Computed values

PBEsol predicts that rhombohedral CoGeNiSi3 (space group R3m) has a lowest zone-centre optic mode frequency (negative when imaginary) of 101.4 cm^-1.

PBEsol gives cubic BeO2 (space group Pa-3) a lowest zone-centre optic mode frequency (negative when imaginary) of 368.0 cm^-1, a one-third of the trace of the high-frequency dielectric tensor of 3.808, an isotropically averaged refractive index n(λ → ∞) of 1.951 and a birefringence Δn (ne − no) of 0.000.